crystal & symmetry & case & measured & method & remark & result \\
\hline
scandium titanium antimonide ScTi3Sb2 & I4mm & - & - & DFT (r2SCAN) & - & states at the Fermi level 0.58 per eV per atom \\
copper indium aluminum selenide Cu2InAlSe4 & I-42m & Cu-site vacancy & - & hybrid DFT (HSE06) & - & transition level above valence band (0/-1) 0.08 eV; transition level below conduction band (0/-1) 1.10 eV \\
Nb & Pmma & - & Nb (Im-3m): density = 8.57 g/cm³ (at STP), cohesive energy = 7.47 eV per atom (sublimation energy) & DFT (r2SCAN) & - & density 8.52 g/cm³; energy above competing phases 36 meV/atom; cohesive energy 6.40 eV/atom; states at Fermi level 1.17 per eV per atom \\
Ti3GeO & Pm-3m & - & - & MS-B86bl & doubtful & volume 14 Å³ per atom \\
h-BN & P63/mmc & C on B's site next to Mg on B's site & - & PBE0 & - & binding energy (positive if they attract) (C_B(+1) + Mg_B(0) → C_B–Mg_B(+1)) 1.02 eV; binding energy (positive if they attract) (C_B(+1) + Mg_B(-1) → C_B–Mg_B(0)) 1.83 eV \\
AgOCN & P21/m & - & - & r2SCAN+rVV10 & - & bulk over shear modulus 3.30; longitudinal sound speed 2.83 km/s; transverse sound speed 1.32 km/s; mean sound speed 1.48 km/s; Debye temperature 183 K; minimum lattice thermal conductivity 0.52 W/(m K) \\
MgIn2GeN4 & I-42m & - & - & DFT (LDA) & - & calculated smallest direct gap 1.016 eV \\
Zn2InAl2 intermetallic & I4/mmm & - & - & DFT (r2SCAN) & - & colour CIELAB (L*) 91; colour CIELAB (a*) -2; colour CIELAB (b*) -3; colour CIELAB (C*) 4 \\
erbium bismuth sulfide Er2BiS2 & I4/mmm & - & - & SevenNet-l3i5 (machine-learned potential) & doubtful: it relaxed to a cell whose proportions differ from the given one's by over 8% & volume 26 Å³ per atom \\
Ca2ZnO2I2 & C2/m & - & - & DFT-PBEsol & - & hole mass (harmonic mean over directions) 0.648 m_e \\
In(TeO3)Br & P21/c & - & - & r2SCAN+rVV10 & - & field gradient Vzz (Br) -21.0 ×10²¹ V/m²; field gradient's asymmetry (Br) 0.36; quadrupole coupling size (Br) 157 MHz; highest NQR line (Br) 80.0 MHz \\
AlB2-type ThAl2 & - & - & - & DFT (r2SCAN) & - & permittivity at 633 nm (ε1) -3.9; permittivity at 633 nm (ε2) 24 \\
Ni2Ge in contact with α-Ga2O3(11-20) & - & - & - & DFT (r2SCAN) & - & interface energy 2.05 J/m² \\
KNa(OH)2 & I4/mcm & - & - & r2SCAN + spin-orbit coupling & - & valence spin splitting 0.00 meV; valence spin splitting coefficient α 0.00 eV Å; conduction spin splitting 0.00 meV; conduction spin splitting coefficient α 0.00 eV Å \\
RuCuAl2 & P4/mmm & - & - & DFT (r2SCAN) & - & colour CIELAB (L*) 76; colour CIELAB (a*) 4; colour CIELAB (b*) 10; colour CIELAB (C*) 10 \\
francium neptunium oxide Fr2Np2O7 & C2/m & - & - & DFT (r2SCAN) & - & elastic constant (C44) 6.0 GPa; elastic constant (C55) 18.7 GPa; elastic constant (C66) 24.1 GPa; elastic constant (C15) 1.1 GPa; elastic constant (C25) -0.9 GPa; elastic constant (C35) 5.9 GPa \\